Simulation summary

| compound | space group | system | method | Franck-Condon shift d$_{FC}$ for capture of an electron by a center of charge 0 [eV] | luminescence band width at 300 K for capture of an electron by the defect with charge 0 [eV] |
|---|---|---|---|---|---|
| PtS2 | R-3m | As on S's site | r2SCAN+rVV10 with HSE06 band edges | 0.07 | 0.15 |